* Ti4RhCu (space group Cmmm): r2SCAN average Bader volume per Rh atom 22.6 Å³, average Bader volume per Cu atom 16.8 Å³
* tetragonal CaY2Ga9 (space group P4/mmm): r2SCAN average Bader volume per Ca atom 12.7 Å³, average Bader volume per Y atom 15.3 Å³, average Bader volume per Ga atom 21.0 Å³
* orthorhombic BaLa3Cr3TiO12 (space group Pmmm): r2SCAN+U average Bader volume per Ba atom 20.0 Å³, average Bader volume per La atom 17.6 Å³, average Bader volume per Cr atom 7.1 Å³, average Bader volume per Ti atom 6.5 Å³, average Bader volume per O atom 11.5 Å³
* tetragonal Li3PaO4 (space group I4/mmm): r2SCAN average Bader volume per Li atom 3.1 Å³, average Bader volume per Pa atom 15.5 Å³, average Bader volume per O atom 15.1 Å³
* orthorhombic Fe2OF3 (space group Imma): r2SCAN+U average Bader volume per Fe atom 8.6 Å³, average Bader volume per O atom 13.7 Å³, average Bader volume per F atom 12.9 Å³
* monoclinic K4AgPu3S8 (space group C2/m): r2SCAN+rVV10 average Bader volume per K atom 20.8 Å³, average Bader volume per Ag atom 20.2 Å³, average Bader volume per Pu atom 19.4 Å³, average Bader volume per S atom 31.2 Å³
* tetragonal Cs2IrI2Cl4 (space group I4/mmm): r2SCAN+rVV10 average Bader volume per Cs atom 36.2 Å³, average Bader volume per Ir atom 15.5 Å³, average Bader volume per I atom 40.9 Å³, average Bader volume per Cl atom 28.8 Å³
* tetragonal ScGa2 (space group I41/amd): r2SCAN average Bader volume per Sc atom 11.6 Å³, average Bader volume per Ga atom 20.8 Å³